First-principles data

Calculations on pekovite (SrSi₂B₂O₈) with diffusion Monte Carlo on cohesion (with LDA's fixed nodes) yield a DMC cohesive energy of 6.53 eV per atom.

With diffusion Monte Carlo on cohesion (with LDA's fixed nodes), we obtain for fluoborite (Mg₃(BO₃)F₃) a DMC cohesive energy of 5.52 eV per atom.

With diffusion Monte Carlo on cohesion (with LDA's fixed nodes), we obtain for ordered BeTe₀.₇₅Se₀.₂₅ (space group #115) a DMC cohesive energy of 3.539 eV per atom.